Simulation summary

Calculations on BaFeCoP2 (I-4m2) with PBEsol+DMFT yield an electronic specific heat coefficient C_el/T of 5.540 mJ/(mol K²).
Calculations on Ni₂Te₃V (P2₁/m) with r2SCAN+rVV10 yield an E_above_hull of 1 meV/atom, an atomisation energy per atom of 4.06 eV per atom, a density of states at the Fermi level of 0.41 per eV per atom, a bare Sommerfeld coefficient of 5.82 mJ/(mol K²), a density of 6.95 g cm⁻³ and an energy of formation including the spin-orbit interaction of -0.342 eV per atom.
Calculations on tetragonal CuO₂Sr (uniaxial strain ε = +2.25% along [100]) with PBEsol+DMFT yield an electronic specific heat coefficient C_el/T of 2.712 mJ/(mol K²).
Calculations on MoPt3 (P4/mmm) with DFT-PBEsol yield a softest optical mode frequency at q = 0 (negative if unstable) of 81.59 cm^-1, an α_V/3 (300 K) of 7.997 ppm/K, a Grüneisen parameter at 300 K of 2.583, a C_P(T = 300 K) of 99.60 J/(mol K) and an absolute entropy at 298.15 K of 147.68 J/(mol K).
Experimentally, Li2O2 (hexagonal, P63/mmc) has a standard entropy of 13.5 cal/(mol K). With DFT-r2SCAN, we obtain for lithium peroxide (Li₂O₂) (C2/m) a vibrational entropy at 50 K of 1.2 J/(mol K), a vibrational entropy at 100 K of 8.8 J/(mol K), a vibrational entropy at 200 K of 33.6 J/(mol K), a vibrational entropy at 298 K of 58.8 J/(mol K), a vibrational entropy at 600 K of 116.4 J/(mol K) and a vibrational entropy at 1000 K of 164.4 J/(mol K).
With r2SCAN+U+rVV10, we obtain for TlCoFe2Cl8 (P-1) an E_above_hull of 91 meV/atom, a density of states at the Fermi level of 0.64 per eV per atom, a bare Sommerfeld coefficient of 18.1 mJ/(mol K²), a density of 3.56 g cm⁻³ and an energy of formation including the spin-orbit interaction of -1.021 eV per atom.
Calculations on Al₅NiRu₄ (P4/mmm) with DFT-r2SCAN yield an E_above_hull of 31 meV/atom, an atomisation energy per atom of 5.50 eV per atom, a density of states at the Fermi level of 0.65 per eV per atom, a bare Sommerfeld coefficient of 15.3 mJ/(mol K²) and a density of 7.64 g cm⁻³.
Calculations on BaCuSn₂ (Cmmm) with DFT-r2SCAN yield an E_above_hull of 70 meV/atom, an atomisation energy per atom of 3.57 eV per atom, a density of states at the Fermi level of 0.44 per eV per atom, a bare Sommerfeld coefficient of 4.12 mJ/(mol K²), a density of 6.57 g cm⁻³ and an energy of formation including the spin-orbit interaction of -0.454 eV per atom.
With PBEsol+DMFT, we obtain for AlCoIr₄Pt₆ (Amm2) (remark: not the ground state) an electronic specific heat coefficient C_el/T of 68.64 mJ/(mol K²).
With PBEsol+DMFT, we obtain for B₄FeNi₇ (Cmm2) an electronic specific heat coefficient C_el/T of 37.13 mJ/(mol K²).
With PBEsol+DMFT, we obtain for NNi₈ (Fm3̄m) (+1.5% uniaxial deformation along [001], cell otherwise fixed) an electronic specific heat coefficient C_el/T of 91.08 mJ/(mol K²).
Calculations on Mg₅Sr₂Zn₄ (C2/m) with DFT-r2SCAN yield an E_above_hull of 65 meV/atom, an atomisation energy per atom of 1.74 eV per atom, a density of states at the Fermi level of 0.55 per eV per atom, a bare Sommerfeld coefficient of 14.3 mJ/(mol K²) and a density of 3.37 g cm⁻³.
With DFT-r2SCAN, we obtain for Al₃Ge₂Hf₃Mn (P6̄2m) an E_above_hull of 60 meV/atom, an atomisation energy per atom of 5.04 eV per atom, a density of states at the Fermi level of 0.36 per eV per atom, a bare Sommerfeld coefficient of 7.56 mJ/(mol K²), a density of 9.05 g cm⁻³ and an energy of formation including the spin-orbit interaction of -0.502 eV per atom.
With r2SCAN, quasi-harmonic to first order, at constant pressure, with the electrons' part, if any, we obtain for As₂Rh₅Th (Immm) a r2SCAN-calculated heat capacity Cp at 300 K of 195.2 J/(mol K).
With r2SCAN+rVV10, we obtain for AgMnTe₂ (P1) an E_above_hull of 70 meV/atom, an atomisation energy per atom of 3.17 eV per atom, a density of states at the Fermi level of 0.27 per eV per atom, a bare Sommerfeld coefficient of 2.56 mJ/(mol K²), a density of 6.49 g cm⁻³ and an energy of formation including the spin-orbit interaction of -0.252 eV per atom.
Calculations on a-GeSbSe (atomic ratio Ge:Sb:Se = 50:11:39) with r2SCAN+rVV10 (remark: a learned potential made the glass) yield a phonon entropy at 300 K of 4.79 k_B per atom and a zero-point energy per atom of 26.5 meV/atom.